trigonal CaAlIrO6 (space group P-31c), 193Ir Mössbauer spectroscopy
functional: r2SCAN
iridium isomer shift referenced to metallic iridium: 1.52 mm/s

orthorhombic Ti3MoIr (space group Cmcm), 193Ir Mössbauer spectroscopy
functional: r2SCAN
iridium isomer shift referenced to metallic iridium: 1.72 mm/s